DFT results

| Formula | Theory | Magnetic moment [μB/formula unit] |
|---|---|---|
| K2NiF4-type RuSr2O4 | PBE | 0.28 |